compound & symmetry & system & theory & remark & result \\
\hline
Bi$_{2}$Te$_{3}$ & C2/m & - & r2SCAN + SOC & The undoped crystal's own electrons and holes change the coefficient by 10 μV/K or more up to 10¹⁹ per cm³ at 300 K, up to 10²⁰ at 600 K and up to 10²⁰ at 900 K, and the second set's often at heavier doping and lower temperature too. Those values, of which some even have their sign reversed, hang on the gap, and on giving electrons and holes the same relaxation time. r2SCAN usually makes a gap too narrow. HSE06 gives these bands a gap of 0.13 eV & intrinsic σ/τ at 300 K 1.0 ×10¹⁸ per Ω m s; intrinsic σ/τ at 600 K 4.5 ×10¹⁸ per Ω m s; intrinsic σ/τ at 900 K 9.0 ×10¹⁸ per Ω m s \\
LiCa$_{2}$NpN$_{4}$ & I4/mmm & - & HSE06 & - & calculated band-gap energy 1.21 eV \\
Cr$_{2}$Co$_{9}$Ni & P4/mmm & - & r2SCAN & - & saturation magnetization 0.73 T; degree of spin polarisation at the Fermi energy -81 % \\
distorted 1T-NbTe$_{2}$ & - & - & PBEsol+DMFT & - & long-time d-shell moment in the paramagnet (maximum over sites) 0.147 μ_B; largest instantaneous d-shell magnetic moment 1.747 μ_B; mass enhancement m*/m 1.098 \\
Ba$_{2}$Mg$_{16}$In & R3m & - & r2SCAN & - & occupation n_5p per Ba atom 6.0; centroid of the occupied Ba 5p PDOS (E$_{F}$ = 0) -13.75 eV; occupation n_5s per In atom 1.7; centroid of the occupied In 5s PDOS (E$_{F}$ = 0) -5.32 eV; occupation n_5p per In atom 3.7; centroid of the occupied In 5p PDOS (E$_{F}$ = 0) -2.07 eV \\
Y$_{2}$AuGa$_{8}$ & P4/mmm & - & r2SCAN & - & occupation n_4d per Y atom 2.4; centroid of the occupied Y 4d PDOS (E$_{F}$ = 0) -2.97 eV; occupation n_5d per Au atom 9.4; centroid of the occupied Au 5d PDOS (E$_{F}$ = 0) -6.33 eV; occupation n_4s per Ga atom 1.1; centroid of the occupied Ga 4s PDOS (E$_{F}$ = 0) -6.35 eV \\
HfZrO$_{4}$ & Pc & substitutional strontium on the hafnium site adjacent to substitutional strontium on the hafnium site, atomically ordered alloy & HSE06 & Sr_Hf–Sr_Hf(-4) can rearrange into a lower defect & total magnetization for charge state q = -4 0 μ_B \\
MoNi2Si2 & P4/mbm & - & r2SCAN & - & reflectance at 450 nm 54 %; reflectance at 550 nm 48 %; reflectance at 633 nm 43 %; reflectance at 650 nm 43 % \\
Nd$_{2}$Zn$_{15}$Ge$_{2}$ & R$\bar{3}$m & - & r2SCAN & - & incompressibility 88 GPa \\
Cs$_{3}$Nb$_{2}$Br$_{9}$ & P6$_{3}$/mmc & - & r2SCAN+rVV10 & - & single-axis rms displacement u$_{rms}$ (Cs, 0 K) 0.051 angstrom; single-axis rms displacement u$_{rms}$ (Nb, 0 K) 0.040 angstrom; single-axis rms displacement u$_{rms}$ (Br, 0 K) 0.052 angstrom \\
Ba2CaAl2P4 & C2/m & Li on Ca's site & DD-RSH-CAM & - & (1+/1-) defect level above the top of the valence band 0.34 eV; (1+/1-) defect level below the bottom of the conduction band 0.78 eV \\
Ca$_{4}$GeP$_{4}$ & P4$_{2}$/nmc & CB electrons & r2SCAN + SOC & The undoped crystal's own electrons and holes change the coefficient by 10 μV/K or more up to 10¹⁸ per cm³ at 600 K and up to 10¹⁹ at 900 K, and the second set's often at heavier doping and lower temperature too. Those values hang on the gap, and on giving electrons and holes the same relaxation time. r2SCAN usually makes a gap too narrow. HSE06 gives these bands a gap of 0.79 eV & Seebeck coefficient (1e+18 cm⁻³ doping, 900 K) -116 uV/K; Seebeck coefficient (1e+19 cm⁻³ doping, 900 K) -202 uV/K; Seebeck coefficient (1e+20 cm⁻³ doping, 900 K) -172 uV/K \\
Sn$_{3}$Si$_{5}$Ge$_{8}$ & R3m & - & PBEsol & - & elastic stiffness c33 141.8 GPa; elastic stiffness c44 38.82 GPa; Voigt-Reuss-Hill Poisson ratio ν$_{VRH}$ 0.242; Vickers hardness H$_{V}$ from an empirical formula 6.246 GPa; longitudinal wave velocity of the polycrystalline aggregate 5.091 km/s; shear sound speed (polycrystalline) 2.971 km/s \\
C$_{15}$H$_{14}$Cl$_{2}$CuN$_{6}$O$_{2}$ & P$\bar{1}$ & - & r2SCAN+rVV10 & - & dE_g/dP 12.8 meV/GPa; calculated ∂E$_{g}$/∂(ln V) -0.16 eV; calculated volume deformation potential of the minimum direct band gap -0.40 eV; bulk modulus 12.4 GPa \\
Mg$_{4}$TiN$_{4}$ & P$\bar{1}$ & CB electrons & HSE06 + SOC & - & Seebeck coefficient (1e+18 cm⁻³ doping, 900 K) -544 uV/K; Seebeck coefficient (1e+19 cm⁻³ doping, 900 K) -348 uV/K; Seebeck coefficient (1e+20 cm⁻³ doping, 900 K) -165 uV/K \\
NbPt & P2/m & - & PET-OMat-S (machine-learned potential) & - & formation energy per atom -0.64 eV atom⁻¹ \\
stage-1 RbC$_{8}$ & - & - & HSE06 + SOC & - & Seebeck coefficient α at 300 K without doping -5 uV/K; Seebeck coefficient α at 600 K without doping -11 uV/K; Seebeck coefficient α at 900 K without doping -16 uV/K \\
TiTaNbN3 & P3m1 & at 9 GPa & PBEsol & - & mean atomic volume 9.9 Å^3/atom \\
YbIrF$_{6}$ & Fm$\bar{3}$m & - & r2SCAN & - & saturation magnetization 0.082 T \\
La$_{3}$VO$_{6}$ & Cmc2$_{1}$ & at a temperature of 300 K & r2SCAN+U & - & frequency at which the normalised accumulated lattice thermal conductivity for 100 nm crystallites reaches 50% 55 1/cm; frequency at which the normalised accumulated lattice thermal conductivity for 100 nm crystallites reaches 90% 213 1/cm \\
CoRh$_{4}$Ir$_{4}$ & I4/mmm & - & r2SCAN & - & orbital-resolved DOS at E$_{F}$ for Co 3d (eV⁻¹ per Co atom) 0.85; orbital-resolved DOS at E$_{F}$ for Rh 4d (eV⁻¹ per Rh atom) 1.02; orbital-resolved DOS at E$_{F}$ for Ir 5d (eV⁻¹ per Ir atom) 1.00 \\
MgZr$_{3}$Ru$_{4}$ & C2/m & - & r2SCAN & - & mean atomic volume 16.7 Å^3/atom \\
BaCuSi$_{2}$P$_{3}$ & P2$_{1}$/m & at a temperature of 300 K & r2SCAN & - & median free path of the heat carriers 12 nm; median v$_{g}$ (heat carriers) 1.9 km/s; median lifetime of heat-carrying phonons 7.4 ps \\
WCo & Pmma & - & r2SCAN & without LO-TO splitting & ω$_{max}$(Γ) 267 1/cm \\